DFT results

Nb3V3Pt2 (R32) by DFT (r2SCAN) -> volume 15.7 Å³/atom
ScVO3 (#148) by r2SCAN+U -> quadrupole coupling size (V) 10.4 MHz, highest NQR line (V) 2.22 MHz, field gradient Vzz (O) -3.18 ×10²¹ V/m², field gradient's asymmetry (O) 0.32, quadrupole coupling size (O) 1.97 MHz, highest NQR line (O) 0.578 MHz
Cu3Ni4ZrO12 (#204) by r2SCAN+U -> site moments (Cu) 0.33 μB, site moments (Ni) 1.14 μB, site moments (O) -0.06 μB
SrLaAg2 (#225) by DFT (r2SCAN) -> mean Bader basin volume (Sr) 20.0 Å³, mean Bader basin volume (La) 26.3 Å³, mean Bader basin volume (Ag) 33.3 Å³
C2H6CsF2Ga (#15) by hybrid DFT (HSE06) -> theoretical least direct gap 6.09 eV, theoretical band gap with spin-orbit coupling 6.09 eV
V2Co9Ni (#123) by DFT (r2SCAN) -> site moments (V) -1.17 μB, site moments (Ni) 0.88 μB
Mo5Si3 on InGaAs2(001) by DFT (r2SCAN) -> interface energy 1.36 J/m²
KHg2ZnF8 (#2) by DFT (r2SCAN) -> net spin moment (with spin-orbit coupling) 0.97 μB per formula unit
Y7Ni3 (#186) by DFT (r2SCAN) -> shear modulus 16.6 GPa, Young's modulus 45.2 GPa, Poisson ratio 0.36, density 5.23 g/cm³, hydrostatic bulk modulus 54.7 GPa, universal anisotropy index 0.24
TbHg(110) on top of AlP(110) by r2SCAN+rVV10 (remark: this method failed a lab check: work of separation) -> work of separation 2.01 J/m²
TbAl2Ge2 (#164) by DFT (r2SCAN) -> unscreened plasma energy of free electrons 4.80 eV, least unscreened plasma energy over polarisations 1.84 eV, lowest plasmon 15.45 eV, interband onset 0.34 eV, sunlight absorbed by an opaque piece 48 %, daylight through a 10 nm film 28 %
ErMn2Si2 (I4/mmm) by DFT (r2SCAN) -> volume 15.5 Å³/atom